DFT results

formula  symmetry  method  result
BiVO₄  #5  PBEsol  cell volume 178.8 Å³; number of atoms in the cell 12
RuO₂  #136  LAK  unit cell volume 65.46 Å³; number of atoms in the cell 6
beta-PtTi  -  PBEsol  unit cell volume (Z = 1) 30.94 Å³; volume per atom 15.47 Å³
HfTiNbN₃  #156  PBE  unit cell volume 64.43 Å³; number of atoms in the cell 6; volume per atom 10.74 Å³